First-principles data

## Hg1 Te5 Zn4 [Imm2], temperature: 300, bands: hse06, carriers: electrons, doping: 19
AMSET (r2SCAN's bands fitted to HSE06's, with spin-orbit coupling) results
mobility of electrons at 300 K by AMSET: 569 cm²/(V s)
mobility of electrons at 300 K by AMSET along the second-best axis: 558 cm²/(V s)
share of polar phonons in the pure crystal's scattering of electrons at 300 K: 98 %
rate at which polar phonons scatter electrons in the pure crystal at 300 K: 27.4 per ps
mobility with 10¹⁹ electrons per cm³ at 300 K by AMSET: 629 cm²/(V s)
conductivity with 10¹⁹ electrons per cm³ at 300 K by AMSET: 1008 S/cm